[r2SCAN] K2IrH2F8 in P21/c: Curie temperature = 0.36 K, mean field temperature = 0.52 K, Curie Weiss temperature = 0.52 K, magnon bandwidth = 0.51 meV, spin wave stiffness = 1.4 meV Å², exchange stiffness = 0.00 pJ/m
[PET-OMat-S (machine-learned potential)] Hf5Fe4Zn in P4/mmm, No. 123: formation energy = -0.3 eV/atom
[r2SCAN] Ag3GeF6 in Pnnm, No. 58: mean Bader basin volume (Ag) = 19.0 Å³, mean Bader basin volume (Ge) = 5.5 Å³, mean Bader basin volume (F) = 12.4 Å³
[r2SCAN with HSE06 band edges] wurtzite-stannite Cu2CdSiSe4, nitrogen at the selenium position (N_Se), lattice site 2a (0 0.29 0.16), growth environment most favourable for its incorporation (remark: further charges may be stable): formation energy with Fermi level in mid gap = 2.58 eV